Simulation summary

Calculations on a (1 0 1̄)-oriented surface of Er(OH)₂Cl (P2₁/m) (outermost layer O, subsurface H) with r²SCAN+rVV10 (remark: 4f levels left out) yield a calculated gap at face of 5.25 eV.